Ba6Sr2CaZn3 in Cmm2 / PBEsol (remark: doubtful: it relaxed to a cell whose proportions differ from the given one's by over 8%) / cell volume (Z = 2): 991.5 Å³
Ac4GeTe3 in Cmmm, No. 65 / r2SCAN / volume of the conventional unit cell (16 atoms): 598.2 Å³
CsTaSiS5 in P-1, No. 2 / r2SCAN+rVV10 / cell volume V (16 atoms): 406.4 Å³
SrY4Si3O13 in P21/m, No. 11 / r2SCAN / unit-cell volume (Z = 2): 535.1 Å³
MgAg4Sn in F-43m / PBEsol / unit cell volume (Z = 4): 455.8 Å³
Li2ReF6 in P42/mnm, No. 136 / r2SCAN / cell volume V: 198.5 Å³ / number of atoms in the cell: 18
Li3Cl2Br in P-6m2, No. 187 / MACE-MPA-0 (machine-learned potential) / volume of the conventional unit cell (Z = 1): 113.7 Å³ / volume per atom: 18.95 Å³
GeSiO4 in P2/c / r2SCAN / unit cell volume: 100.4 Å³ / number of formula units Z: 2 / volume per atom: 8.370 Å³
SnPb2Mg3Se6 in C2/m, No. 12 / r2SCAN / cell volume V (24 atoms): 591.7 Å³
Fe3Co5 in Cmmm, No. 65 / OFR2 / conventional cell volume: 175.7 Å³ / number of formula units Z: 2
YNiCoO4 in Pmmn, No. 59 / r2SCAN+U / unit cell volume: 313.0 Å³ / number of atoms in the cell: 28
ordered HfTa0.5Nb0.5Ge in P-4m2, No. 115 / optB86b-vdW / conventional cell volume: 109.8 Å³ / number of atoms in the cell: 6 / volume per atom: 18.30 Å³
CoGe (cobalt monogermanide) in P6/mmm, No. 191 / r2SCAN / cell volume V: 80.76 Å³ / number of formula units Z: 3
TiC (titanium carbide) in P63mc, No. 186 / PBE / conventional cell volume: 95.27 Å³ / number of formula units Z: 4
La2PdSi3 in Pmm2, No. 25 / HSE06 / cell volume V: 130.8 Å³ / number of atoms in the cell: 6
IrNiGaBi in Pmn21 / PBEsol / unit-cell volume: 141.0 Å³ / number of formula units Z: 2
NaSc2UO6 in R3, No. 146 / r2SCAN+U / unit cell volume (hexagonal axes): 390.3 Å³ / number of formula units Z: 3
Be2CrO3 in P42/mmc, No. 131 / r2SCAN+U / unit cell volume: 99.48 Å³ / number of formula units Z: 2
C2GeSi5 in Cm, No. 8 / GFN1-xTB (tight binding) / unit-cell volume: 258.2 Å³ / number of formula units Z: 2
CuBSeS in Cc, No. 9 / r2SCAN / unit-cell volume: 246.7 Å³ / number of atoms in the cell: 16
Y2BiO2 in I4/mmm, No. 139 / r2SCAN / unit cell volume (10 atoms): 201.8 Å³ / volume per atom: 20.18 Å³
Zr4RuPd in P4/mmm, No. 123 / r2SCAN+rVV10 / unit cell volume: 115.9 Å³ / number of atoms in the cell: 6 / volume per atom: 19.32 Å³
Sc3Mo4 in R-3m / r2SCAN / conventional cell volume (hexagonal axes, Z = 3): 383.5 Å³
NdGdCu2O2S2 in P4mm, No. 99 / r2SCAN / unit cell volume: 127.0 Å³ / number of atoms in the cell: 8